DFT results

Formula; Symmetry; Theory; Calculated energy band gap [eV]
SrTcO3; C2/c; r²SCAN; 1.5
RhPd2Al3; P4/mmm; r²SCAN; 0.0